First-principles data

crystal  symmetry  method  result
MnCo4Ga  P3m1  r2SCAN  density 8.60 g/cm³; energy above competing phases -12 meV/atom; cohesive energy 4.33 eV/atom; states at Fermi level 0.21 per eV per atom
BaCuF  R-3m  r2SCAN  density 5.40 g/cm³; energy above competing phases 103 meV/atom; cohesive energy 4.27 eV/atom; states at Fermi level 0.26 per eV per atom
AgSbI4  C2/c  r2SCAN+rVV10  density 5.50 g/cm³; energy above competing phases 10 meV/atom; cohesive energy 2.29 eV/atom
BaB6O10  P2_1  r2SCAN  density 4.19 g/cm³; energy above competing phases 21 meV/atom; cohesive energy 6.69 eV/atom
TlZnMoO4(OH)  Pnma  r2SCAN+rVV10  density 6.19 g/cm³; energy above competing phases -8 meV/atom; cohesive energy 4.66 eV/atom
Na2Ta4W5H11  I4mm  r2SCAN  density 12.17 g/cm³; cohesive energy 4.57 eV/atom; states at Fermi level 0.23 per eV per atom
Cs2AgBiCl6  P-3m1  r2SCAN+rVV10  density 4.32 g/cm³; energy above competing phases 25 meV/atom; cohesive energy 3.14 eV/atom
KAsH2  C2  r2SCAN  density 2.27 g/cm³; energy above competing phases -5 meV/atom; cohesive energy 2.40 eV/atom